Simulation summary

At the PET-OMat-S (machine-learned potential) level, RhLaAs in I4₁md, no. 109 shows a volume of the unit cell of 268.0 Å³, a number of atoms in the cell of 12 and a volume per atom of 22.33 Å³.
At the r²SCAN level, FeTlBr₃ in Pnma, no. 62 shows a volume of the unit cell (Z = 4) of 565.3 Å³.
At the PET-MAD-S 1.6+D3(BJ) (machine-learned potential) level, HgMg₄S₂Se₃ in R3m, no. 160 shows a volume of the unit cell (hexagonal axes) of 752.7 Å³ and a number of atoms in the cell of 30.
According to PBEsol, rock-salt lanthanum monosulfide has a volume of the unit cell of 195.8 Å³ and a number of formula units Z of 4.
According to r²SCAN, MnCa₂Si₂ in C2/m, no. 12 has a volume of the unit cell of 431.8 Å³ and a number of formula units Z of 4.
According to LDA, 6H-ZnS in P63mc has a volume of the unit cell of 224.5 Å³, a number of atoms in the cell of 12 and a volume per atom of 18.71 Å³.
At the r²SCAN level, CaBa₄Ge in Cm, no. 8 shows a volume of the unit cell (Z = 8) of 2377 Å³.
According to r²SCAN, Na₃PO₃Se in R3c, no. 161 has a volume of the unit cell (hexagonal axes, 48 atoms) of 749.8 Å³.
At the PET-MAD-S 1.6 (machine-learned potential) level, ZnBeSi₂P₄ in Aem2, no. 39 shows a volume of the unit cell of 571.7 Å³, a number of atoms in the cell of 32 and a volume per atom of 17.87 Å³.
According to HSE06+D3, Ti₃Sb₂S₈ in R-3m, no. 166 has a volume of the unit cell (hexagonal axes, Z = 3) of 852.9 Å³.
According to PBEsol, Hf2Zr2C3N in R-3m has a volume of the unit cell (hexagonal axes) of 295.0 Å³, a number of atoms in the cell of 24 and a volume per atom of 12.29 Å³.
At the PBE+U level, Ti₂Co₂SrO₈ in R-3, no. 148 shows a volume of the unit cell (hexagonal axes) of 484.8 Å³, a number of atoms in the cell of 39 and a volume per atom of 12.43 Å³.